Calculated properties

[GGA-PBEsol] Pt4GeSi in Pmn21: unit-cell volume = 178.6 Å³, number of formula units Z = 2, volume per atom = 14.88 Å³
[r²SCAN] rock-salt ZnTe in Fm3̄m: unit cell volume (Z = 4) = 188.4 Å³